Computed values

Hf2FeCo3 in R-3m
functional: r2SCAN with spin–orbit coupling
orbital moments (spins along c, Fe): 0.077 μB
orbital moments (spins along c, Co): 0.094 μB
orbital moments (spins along a, Fe): 0.044 μB
orbital moments (spins along a, Co): 0.098 μB

Cs4InAsCl12 in P4/mmm
functional: r2SCAN+rVV10 shifted to the HSE06 gap
refractive index at 589 nm (across c): 1.88
refractive index at 589 nm (along c): 2.23

Sr2ThLi2S5 in C2/m
functional: r2SCAN
lowest optical phonon at the zone centre (negative if imaginary): 67.75 cm⁻¹

Y2Pd4GaSi3 in P-4m2
functional: r2SCAN
states at the Fermi level: 0.47 per eV per atom

Lu2MnSn2 in C2/m
functional: r2SCAN
shear modulus: 43 GPa
Young's modulus: 109 GPa

Cs2MgZnAg2Se4 in C222
functional: r2SCAN
formation energy: -1.01 eV/atom

Cs2InCl5 in P4/mmm, under uniaxial strain of +0.5% in the [100] direction
functional: HSE06
lattice constant c: 5.204 Å
density: 3.090 g/cm³
mean distance to the nearest neighbour: 2.817 Å
shortest distance from In to its first shell of neighbours: 2.490 Å
longest distance from In to its first shell of neighbours: 2.602 Å
mean transverse strain: -0.050 %

SrNi2Si2 in Cmcm, (001) surface, ending in Sr over Si
functional: r2SCAN
work function: 2.84 eV